CaNd2Ga2O7 (Cmc2_1, #36) by r²SCAN -> density 6.55 g/cm³